DFT results

Rh5Al (Cmmm, No. 65), (010)-oriented surface, 11.4 Å slab / BEEF-vdW (remark: doubtful: it includes the strain energy of another functional's geometry) / surface energy σ: 2.1 J/m2
CaIrIn4 (Pmma, No. 51), (111)-oriented surface / DFT (r2SCAN) / surface energy σ: 0.9 J/m2
C15 TiCr2, (311)-oriented surface, spin-paired calculation / DFT (r2SCAN) / surface energy σ: 3.2 J/m2
NaScS2 (R-3m, No. 166), (11-20)-oriented surface, 3.7 Å slab / SevenNet-l3i5 (machine-learned potential) / surface energy σ: 0.5 J/m2
ZnAlAsSe (Pmm2, No. 25), (112)-oriented surface / DFT (r2SCAN) / surface energy σ: 0.6 J/m2
Zr6In2C (Fm-3m, No. 225), (110)-oriented surface / DFT (r2SCAN) / surface energy σ: 1.6 J/m2
cubic cobalt monogermanide, (100)-oriented surface / DFT (r2SCAN) / surface energy σ: 1.1 J/m2
BaSb3 (C2/m), (100) surface, ending in Sb over 2 Sb / r2SCAN+rVV10 / surface energy σ: 0.6 J/m2
YScAgZn (F-43m, No. 216), (110)-oriented surface, 9.8 Å slab / PET-OMAD-S (machine-learned potential) / surface energy σ: 1.1 J/m2
Tb2Ni2Zn (Immm, No. 71), (011)-oriented surface, spin-paired calculation / DFT (r2SCAN) / surface energy σ: 1.3 J/m2
Ra2InPaO6 (Fm-3m, No. 225), (110)-oriented surface / DFT (r2SCAN) / surface energy σ: 1.2 J/m2
LuAG (LuAG), (110)-oriented surface / DFT (r2SCAN) / surface energy σ: 2.4 J/m2
Zr2Fe3Ni (P-43m, No. 215), (210)-oriented surface / DFT (r2SCAN) / surface energy σ: 2.4 J/m2
lithium cuprate (Li2CuO2) (Immm, No. 71), (011)-oriented surface, Li-terminated, with O beneath / DFT (r2SCAN) / surface energy σ: 0.6 J/m2
BaP10 (Cmc21), (110) surface, ending in P over P and P / DFT (r2SCAN) / surface energy σ: 0.6 J/m2
rhodium monoboride (RhB) (I4_1md, No. 109), (112)-oriented surface / DFT (r2SCAN) / surface energy σ: 1.7 J/m2
La3Se4 (I-43d, No. 220), (100)-oriented surface, terminated by a half layer of La, with 2 Se beneath / r2SCAN+rVV10 / surface energy σ: 0.9 J/m2
Ta4CN3 (P-6m2, No. 187), (11-20)-oriented surface, 4.4 Å slab / vdW-DF2 (remark: doubtful: it includes the strain energy of another functional's geometry) / surface energy σ: 2.7 J/m2
NaBi2NbO6 (P2_1/c, No. 14), (010)-oriented surface, 6.0 Å slab / r2SCAN+D3(BJ)-ATM / surface energy σ: 0.7 J/m2
scandium monosulfide (ScS) (P6_3/mmc, No. 194), (10-10)-oriented surface, 9.2 Å slab / SCAN+rVV10 (remark: doubtful: it includes the strain energy of another functional's geometry) / surface energy σ: 1.1 J/m2
Fe3Pt (P6_3/mmc, No. 194), (10-10)-oriented surface, 11.2 Å slab / hybrid DFT (HSE06) (remark: doubtful: it includes the strain energy of another functional's geometry) / surface energy σ: 1.9 J/m2
IrPtB (Pnma), (001) surface / r2SCAN+rVV10 / surface energy σ: 2.2 J/m2
Ti4SiC2 (Cmcm, No. 63), (010)-oriented surface / DFT (r2SCAN) / surface energy σ: 2.3 J/m2
B82-Zr2Al (P6_3/mmc, No. 194), (11-20)-oriented surface, Zr2Al-terminated, with Zr2Al beneath / DFT (r2SCAN) / surface energy σ: 1.8 J/m2
ScTiTaOs4Al (P4/mmm, No. 123), (312)-oriented surface / DFT (PBEsol) / surface energy σ: 3.1 J/m2
SrSn2 (P-3m1, No. 164), (0001)-oriented surface / DFT (r2SCAN) / surface energy σ: 0.7 J/m2
wulfenite (lead molybdate), (001)-oriented surface / DFT (r2SCAN) / surface energy σ: 0.3 J/m2
BeAl2S4 (Fd-3m, No. 227), (111)-oriented surface / DFT (r2SCAN) / surface energy σ: 0.6 J/m2
hcp Al (P63/mmc), (10-11) surface, 10.9 Å film / BLYP (remark: doubtful: it includes the strain energy of another functional's geometry) / surface energy σ: 0.4 J/m2; vs measured: Al (Fm-3m): mean surface energy = 0.98 J/m² (solid-vapor surface)
EuNi2As2 (P4/nmm, No. 129), (101)-oriented surface / DFT (r2SCAN) / surface energy σ: 1.0 J/m2
Y2CuIn8 (P4/mmm), (112) surface / DFT (r2SCAN) / surface energy σ: 0.7 J/m2
cesium tetrachloroplatinate (Cs2PtCl4) (P4/mmm, No. 123), (111)-oriented surface, Cl-terminated, with Cs2PtCl2 beneath / r2SCAN+rVV10 / surface energy σ: 0.2 J/m2